compound	space group	functional	result
D022 tantalum trialuminide	-	DFT-PBEsol	conventional cell volume 125.2 Å³; number of formula units Z 2; volume per atom 15.64 Å³
indium monotelluride	P63/mmc, No. 194	r2SCAN+rVV10	conventional cell volume 287.4 Å³; number of formula units Z 4
Ba2SmInSe5	Cmc21	r2SCAN+rVV10	conventional cell volume 1084 Å³; number of formula units Z 4; volume per atom 30.10 Å³
GaCuGe2P4	I-42m, No. 121	r2SCAN+rVV10	conventional cell volume 306.9 Å³; number of atoms in the cell 16
VF2Cl2	P2/c, No. 13	r2SCAN+D3(BJ)	conventional cell volume 193.2 Å³; number of formula units Z 2
AlFe5	C2/m, No. 12	DFT-r2SCAN	conventional cell volume (Z = 2) 144.2 Å³; volume per atom 12.02 Å³
AuRuHf2	Fm-3m, No. 225	SevenNet-l3i5 (machine-learned potential)	conventional cell volume (Z = 4) 296.4 Å³
ordered Hf0.75Zr0.25O2	Pmm2, No. 25	PET-OMat-S+D3(BJ) (machine-learned potential)	conventional cell volume (12 atoms) 133.1 Å³